Computed values

According to DFT (r2SCAN), Fe3Ir8Ge (space group P-62m) has a unit cell volume (12 atoms) of 165.7 Å³. According to SevenNet-l3i5 (machine-learned potential), MgGa8 (space group I4/mmm) (remark: doubtful: it relaxed to a cell whose proportions differ from the given one's by over 8%) has a unit cell volume (18 atoms) of 342.2 Å³. At the DFT (r2SCAN) level, tetragonal Nb2NiRu (space group P4/mmm) shows a unit cell volume (4 atoms) of 59.55 Å³. According to mBEEF, Mg4TeSe3 (space group Pm-3m) has a unit cell volume of 174.3 Å³, a number of formula units Z of 1 and a volume per atom of 21.79 Å³. According to r2SCAN+rVV10, Sr2CaH6 (space group P-3m1) has a unit cell volume (9 atoms) of 138.6 Å³ and a volume per atom of 15.40 Å³. At the DFT (r2SCAN) level, orthorhombic OSe4SnSr3 (space group Pca21) shows a unit cell volume of 968.8 Å³, a number of formula units Z of 4 and a volume per atom of 26.91 Å³. At the DFT (r2SCAN) level, triclinic BC2Sc2W2 (space group P1) shows a unit cell volume of 187.1 Å³ and a number of formula units Z of 2. At the hybrid DFT (HSE06) level, trigonal In3Rh2 (space group P-3m1) shows a unit cell volume (5 atoms) of 95.37 Å³ and a volume per atom of 19.07 Å³. At the DFT (PBEsol) level, tetragonal Fe8Sn (space group I4/mmm) shows a unit cell volume (Z = 2) of 201.7 Å³ and a volume per atom of 11.20 Å³. According to PET-OMat-S (machine-learned potential), tetragonal Ru2Sc3Si (space group P4/mmm) has a unit cell volume of 101.2 Å³ and a number of formula units Z of 1. According to DFT (r2SCAN), argyrodite Ag7PS6 has a unit cell volume of 1136 Å³ and a number of atoms in the cell of 56. According to DFT (r2SCAN), tetragonal AgCs2CuF6 (space group I4/mmm) has a unit cell volume (20 atoms) of 326.2 Å³. According to DFT-LDA, hexagonal KNaRbSb (space group P-6m2) has a unit cell volume of 292.1 Å³, a number of formula units Z of 2 and a volume per atom of 36.51 Å³. At the DFT (PBE) level, tetragonal GeTa (space group I41md) shows a unit cell volume (8 atoms) of 146.0 Å³. At the hybrid DFT (HSE06) level, monoclinic lithium gallium sulfide (space group Cm) shows a unit cell volume of 142.4 Å³ and a number of atoms in the cell of 8. According to DFT (r2SCAN), hexagonal Rh3Y (space group P63/mmc) has a unit cell volume of 410.4 Å³ and a number of atoms in the cell of 24. At the DFT (r2SCAN) level, WC2 (space group R-3m) shows a unit cell volume (hexagonal axes) of 164.8 Å³ and a number of formula units Z of 6. At the DFT (r2SCAN) level, KCuGaF6 (space group P-421m) shows a unit cell volume (Z = 2) of 244.8 Å³ and a volume per atom of 13.60 Å³. According to DFT (r2SCAN), cubic AgBPd3 (space group Pm-3m) has a unit cell volume of 71.85 Å³ and a number of formula units Z of 1. At the r2SCAN+rVV10 level, tetragonal copper(I) gallium oxide (space group P4mm) shows a unit cell volume (Z = 1) of 48.10 Å³. According to hybrid DFT (HSE06), orthorhombic AsAuNa2 (space group Cmcm) has a unit cell volume of 365.1 Å³, a number of formula units Z of 4 and a volume per atom of 22.82 Å³. According to DFT (r2SCAN), orthorhombic GeTi (space group Pnma) has a unit cell volume (Z = 4) of 127.7 Å³. According to r2SCAN+rVV10, orthorhombic Ag2GeS3 (space group Cmc21) has a unit cell volume (Z = 4) of 527.0 Å³ and a volume per atom of 21.96 Å³. According to PET-OMat-S (machine-learned potential), trigonal LiNi2 (space group P-3m1) has a unit cell volume (3 atoms) of 33.32 Å³ and a volume per atom of 11.11 Å³.